First-principles data

ZrNi amorphous alloy (atomic ratio Zr:Ni = 76:24) by r2SCAN (remark: a learned potential made the glass) → vibrational specific heat (harmonic, T = 100 K) 0.217 kJ/(kg K), vibrational specific heat (harmonic, T = 150 K) 0.257 kJ/(kg K), vibrational specific heat (harmonic, T = 200 K) 0.274 kJ/(kg K), vibrational specific heat (harmonic, T = 250 K) 0.282 kJ/(kg K), vibrational specific heat (harmonic, T = 300 K) 0.287 kJ/(kg K), vibrational specific heat (harmonic, T = 400 K) 0.292 kJ/(kg K)
Co8SiB amorphous alloy by r2SCAN (remark: a learned potential made the glass; some cells are partly ordered) → vibrational specific heat (harmonic, T = 100 K) 0.231 kJ/(kg K), vibrational specific heat (harmonic, T = 150 K) 0.324 kJ/(kg K), vibrational specific heat (harmonic, T = 200 K) 0.377 kJ/(kg K), vibrational specific heat (harmonic, T = 250 K) 0.410 kJ/(kg K), vibrational specific heat (harmonic, T = 300 K) 0.430 kJ/(kg K), vibrational specific heat (harmonic, T = 400 K) 0.453 kJ/(kg K)
amorphous As34Ag21Se23S22 by r2SCAN+rVV10 (remark: a learned potential made the glass) → vibrational specific heat (harmonic, T = 500 K) 0.333 kJ/(kg K), vibrational specific heat (harmonic, T = 600 K) 0.335 kJ/(kg K)
a-Al14.3Zr14.3Ga6.2Ti1.8O63.2 by r2SCAN+rVV10 (remark: a learned potential made the glass) → vibrational specific heat (harmonic, T = 500 K) 0.671 kJ/(kg K), vibrational specific heat (harmonic, T = 600 K) 0.699 kJ/(kg K)
CoMnB amorphous alloy (atomic ratio Co:Mn:B = 58:9:33) by r2SCAN (remark: a learned potential made the glass) → vibrational specific heat (harmonic, T = 500 K) 0.539 kJ/(kg K), vibrational specific heat (harmonic, T = 600 K) 0.551 kJ/(kg K)
a-GeTeSe (atomic ratio Ge:Te:Se = 26:36:38) by r2SCAN+rVV10 (remark: a learned potential made the glass) → vibrational specific heat (harmonic, T = 100 K) 0.192 kJ/(kg K), vibrational specific heat (harmonic, T = 150 K) 0.224 kJ/(kg K), vibrational specific heat (harmonic, T = 200 K) 0.239 kJ/(kg K), vibrational specific heat (harmonic, T = 250 K) 0.247 kJ/(kg K), vibrational specific heat (harmonic, T = 300 K) 0.251 kJ/(kg K), vibrational specific heat (harmonic, T = 400 K) 0.256 kJ/(kg K)
Ni5W2B3 amorphous alloy by r2SCAN (remark: a learned potential made the glass) → vibrational specific heat (harmonic, T = 500 K) 0.334 kJ/(kg K), vibrational specific heat (harmonic, T = 600 K) 0.342 kJ/(kg K)
FeNiBP amorphous alloy (atomic ratio Fe:Ni:B:P = 64:18:10:8) by r2SCAN (remark: a learned potential made the glass) → vibrational specific heat (harmonic, T = 100 K) 0.242 kJ/(kg K), vibrational specific heat (harmonic, T = 150 K) 0.337 kJ/(kg K), vibrational specific heat (harmonic, T = 200 K) 0.391 kJ/(kg K), vibrational specific heat (harmonic, T = 250 K) 0.423 kJ/(kg K), vibrational specific heat (harmonic, T = 300 K) 0.443 kJ/(kg K), vibrational specific heat (harmonic, T = 400 K) 0.466 kJ/(kg K)
a-Al26.6Sr11.2Si3.7O58.5 by r2SCAN+rVV10 (remark: a learned potential made the glass) → vibrational specific heat (harmonic, T = 100 K) 0.241 kJ/(kg K), vibrational specific heat (harmonic, T = 150 K) 0.367 kJ/(kg K), vibrational specific heat (harmonic, T = 200 K) 0.471 kJ/(kg K), vibrational specific heat (harmonic, T = 250 K) 0.555 kJ/(kg K), vibrational specific heat (harmonic, T = 300 K) 0.621 kJ/(kg K), vibrational specific heat (harmonic, T = 400 K) 0.714 kJ/(kg K)
a-Al28.6Zr7.6Ti1.9O61.9 by r2SCAN+rVV10 (remark: a learned potential made the glass) → vibrational specific heat (harmonic, T = 100 K) 0.201 kJ/(kg K), vibrational specific heat (harmonic, T = 150 K) 0.348 kJ/(kg K), vibrational specific heat (harmonic, T = 200 K) 0.475 kJ/(kg K), vibrational specific heat (harmonic, T = 250 K) 0.577 kJ/(kg K), vibrational specific heat (harmonic, T = 300 K) 0.657 kJ/(kg K), vibrational specific heat (harmonic, T = 400 K) 0.765 kJ/(kg K)
amorphous Ge30Sb10Se60 by r2SCAN+rVV10 (remark: a learned potential made the glass) → vibrational specific heat (harmonic, T = 100 K) 0.216 kJ/(kg K), vibrational specific heat (harmonic, T = 150 K) 0.256 kJ/(kg K), vibrational specific heat (harmonic, T = 200 K) 0.275 kJ/(kg K), vibrational specific heat (harmonic, T = 250 K) 0.286 kJ/(kg K), vibrational specific heat (harmonic, T = 300 K) 0.292 kJ/(kg K), vibrational specific heat (harmonic, T = 400 K) 0.298 kJ/(kg K)
amorphous Sb17As13Te70 by r2SCAN+rVV10 (remark: a learned potential made the glass) → vibrational specific heat (harmonic, T = 500 K) 0.207 kJ/(kg K), vibrational specific heat (harmonic, T = 600 K) 0.207 kJ/(kg K)
amorphous Si70C17B13 at 2.531 g/cm³ by r2SCAN+rVV10 (remark: a learned potential made the glass) → vibrational specific heat (harmonic, T = 100 K) 0.262 kJ/(kg K), vibrational specific heat (harmonic, T = 150 K) 0.439 kJ/(kg K), vibrational specific heat (harmonic, T = 200 K) 0.580 kJ/(kg K), vibrational specific heat (harmonic, T = 250 K) 0.688 kJ/(kg K), vibrational specific heat (harmonic, T = 300 K) 0.769 kJ/(kg K), vibrational specific heat (harmonic, T = 400 K) 0.875 kJ/(kg K)
a-Sn25.2Ga7.3Zr2.1O65.5 by r2SCAN+rVV10 (remark: a learned potential made the glass) → vibrational specific heat (harmonic, T = 100 K) 0.160 kJ/(kg K), vibrational specific heat (harmonic, T = 150 K) 0.243 kJ/(kg K), vibrational specific heat (harmonic, T = 200 K) 0.309 kJ/(kg K), vibrational specific heat (harmonic, T = 250 K) 0.358 kJ/(kg K), vibrational specific heat (harmonic, T = 300 K) 0.395 kJ/(kg K), vibrational specific heat (harmonic, T = 400 K) 0.441 kJ/(kg K)
a-Nb16.2Bi8.3La5.2Zn4.8O65.5 by r2SCAN+rVV10 (remark: a learned potential made the glass) → vibrational specific heat (harmonic, T = 500 K) 0.423 kJ/(kg K), vibrational specific heat (harmonic, T = 600 K) 0.436 kJ/(kg K)
a-Ga15.5In11.7Ge5.7Sn4.9O62.1 by r2SCAN+rVV10 (remark: a learned potential made the glass) → vibrational specific heat (harmonic, T = 100 K) 0.180 kJ/(kg K), vibrational specific heat (harmonic, T = 150 K) 0.267 kJ/(kg K), vibrational specific heat (harmonic, T = 200 K) 0.335 kJ/(kg K), vibrational specific heat (harmonic, T = 250 K) 0.386 kJ/(kg K), vibrational specific heat (harmonic, T = 300 K) 0.424 kJ/(kg K), vibrational specific heat (harmonic, T = 400 K) 0.473 kJ/(kg K)
FeNbB amorphous alloy (atomic ratio Fe:Nb:B = 76:10:14) by r2SCAN (remark: a learned potential made the glass) → vibrational specific heat (harmonic, T = 500 K) 0.445 kJ/(kg K), vibrational specific heat (harmonic, T = 600 K) 0.451 kJ/(kg K)
amorphous Zr68Al32 oxide by r2SCAN+rVV10 (remark: a learned potential made the glass) → vibrational specific heat (harmonic, T = 500 K) 0.621 kJ/(kg K), vibrational specific heat (harmonic, T = 600 K) 0.645 kJ/(kg K)
amorphous Fe44Co27Ta17Nb12 by r2SCAN (remark: a learned potential made the glass) → vibrational specific heat (harmonic, T = 500 K) 0.295 kJ/(kg K), vibrational specific heat (harmonic, T = 600 K) 0.297 kJ/(kg K)
a-In23Hf11.2Sn3O62.8 by r2SCAN+rVV10 (remark: a learned potential made the glass) → vibrational specific heat (harmonic, T = 100 K) 0.146 kJ/(kg K), vibrational specific heat (harmonic, T = 150 K) 0.212 kJ/(kg K), vibrational specific heat (harmonic, T = 200 K) 0.263 kJ/(kg K), vibrational specific heat (harmonic, T = 250 K) 0.300 kJ/(kg K), vibrational specific heat (harmonic, T = 300 K) 0.326 kJ/(kg K), vibrational specific heat (harmonic, T = 400 K) 0.359 kJ/(kg K)
a-Hf0.39La0.26Al0.24Ta0.11O1.81 by r2SCAN+rVV10 (remark: a learned potential made the glass) → vibrational specific heat (harmonic, T = 100 K) 0.140 kJ/(kg K), vibrational specific heat (harmonic, T = 150 K) 0.206 kJ/(kg K), vibrational specific heat (harmonic, T = 200 K) 0.259 kJ/(kg K), vibrational specific heat (harmonic, T = 250 K) 0.298 kJ/(kg K), vibrational specific heat (harmonic, T = 300 K) 0.327 kJ/(kg K), vibrational specific heat (harmonic, T = 400 K) 0.365 kJ/(kg K)
amorphous Hf33La30Al29Si8 oxide by r2SCAN+rVV10 (remark: a learned potential made the glass) → vibrational specific heat (harmonic, T = 100 K) 0.155 kJ/(kg K), vibrational specific heat (harmonic, T = 150 K) 0.228 kJ/(kg K), vibrational specific heat (harmonic, T = 200 K) 0.285 kJ/(kg K), vibrational specific heat (harmonic, T = 250 K) 0.329 kJ/(kg K), vibrational specific heat (harmonic, T = 300 K) 0.362 kJ/(kg K), vibrational specific heat (harmonic, T = 400 K) 0.405 kJ/(kg K)
a-GeAsTe (atomic ratio Ge:As:Te = 29:22:49) by r2SCAN+rVV10 (remark: a learned potential made the glass) → vibrational specific heat (harmonic, T = 100 K) 0.188 kJ/(kg K), vibrational specific heat (harmonic, T = 150 K) 0.217 kJ/(kg K), vibrational specific heat (harmonic, T = 200 K) 0.230 kJ/(kg K), vibrational specific heat (harmonic, T = 250 K) 0.236 kJ/(kg K), vibrational specific heat (harmonic, T = 300 K) 0.240 kJ/(kg K), vibrational specific heat (harmonic, T = 400 K) 0.244 kJ/(kg K)